HSE12s run on NbCu5 in Cmmm finished: conventional cell volume (Z = 2) = 157.1 Å³, volume per atom = 13.09 Å³
LDA run on BaSr2Mg2O5 in #12 finished: conventional cell volume (Z = 2) = 285.3 Å³
HSE06 run on SrMg2PAs in #156 finished: conventional cell volume = 120.1 Å³, number of atoms in the cell = 5, volume per atom = 24.02 Å³
r2SCAN+rVV10 run on Ti3V2As3 in #193 finished: conventional cell volume (Z = 2) = 237.0 Å³, volume per atom = 14.81 Å³